Computed values

Formula; Space group; Theory; Remark; Result
melilite-type CuBa2Ge2O7; -; r²SCAN; -; cell volume (Z = 2) 393.2 Å³
lanthanum tantalum oxide LaTa3O9; Pmma; r²SCAN; -; volume of the conventional unit cell (52 atoms) 728.5 Å³
Mo2SeTe3; Pm; r2SCAN+D3(BJ); -; conventional cell volume (12 atoms) 292.9 Å³
rock-salt CsF; Fm-3m; SCAN; -; "volume of the unit cell 214.9 Å³; number of formula units Z 4"
CoFI; P21/m; BEEF-vdW; -; "conventional cell volume 144.1 Å³; number of atoms in the cell 6"
Pt7Ag6; R-3m; r²SCAN; -; "unit cell volume (hexagonal axes) 665.4 Å³; number of formula units Z 3"
Al8Bi8SrBa15O48; R3m; r²SCAN; -; "volume of the conventional unit cell (hexagonal axes) 3274 Å³; number of formula units Z 3"
ordered Zn0.5Hg0.5Se0.125S0.125Te0.75; Cm; PET-OMat-S (machine-learned potential); -; cell volume (32 atoms) 997.4 Å³
Sc3Pd2Ni; P4/mmm; MACE-MPA-0 (machine-learned potential); -; "conventional cell volume 104.4 Å³; number of atoms in the cell 6"
potassium mercury ruthenium oxide K3HgRu4O12; R3; r²SCAN; -; "unit cell volume (hexagonal axes) 864.0 Å³; number of formula units Z 3; volume per atom 14.40 Å³"
mercury antimonide HgSb2; P-3m1; mBEEF; -; "unit cell volume 84.59 Å³; number of atoms in the cell 3"
schafarzikite (FeSb2O4); -; r2SCAN+D3; D3 may have made this false; "unit cell volume 432.3 Å³; number of atoms in the cell 28"
yttrium scandium indium nitride Y2ScInN4; R3m; MACE-MPA-0 (machine-learned potential); -; "conventional cell volume (hexagonal axes) 324.7 Å³; number of formula units Z 3"
lead copper oxide PbCu2O2; I41/amd; r2SCAN+rVV10; -; conventional cell volume (20 atoms) 294.4 Å³
ZrAuIn; P63/mmc; LDA; -; volume of the conventional unit cell (6 atoms) 116.3 Å³
intermetallic Ni2Al; Pnma; r²SCAN; -; "unit cell volume 134.6 Å³; number of formula units Z 4"
Y4SiGeTe2; Cmmm; r²SCAN; -; cell volume V (16 atoms) 437.6 Å³
niobium nitride Nb3N5; Cmcm; GGA-PBE; -; cell volume V (Z = 4) 414.8 Å³
iron chromium selenide FeCr2Se4; C2/m; r²SCAN; -; "unit cell volume 224.2 Å³; number of atoms in the cell 14"
CsAl7Sb4As2Te2; I-4m2; r2SCAN+rVV10; -; cell volume (32 atoms) 933.4 Å³
Li2O; Fm-3m; r2SCAN+D3(BJ); -; "unit-cell volume 92.78 Å³; number of atoms in the cell 12"
GaIn2AsP2; Cc; r²SCAN; -; "cell volume 590.4 Å³; number of atoms in the cell 24; volume per atom 24.60 Å³"
calcium magnesium manganese oxide CaMgMn4O10; Amm2; GGA-PBEsol; not the ground state; "conventional cell volume 408.9 Å³; number of formula units Z 2; volume per atom 12.78 Å³"
Li7B2; P-6m2; r²SCAN; -; "cell volume V 148.8 Å³; number of atoms in the cell 9"